Simulation summary

* LaScCd (P4/nmm): r2SCAN meta-GGA (remark: the magnetic order is undecided) net moment 0.15 μB/formula unit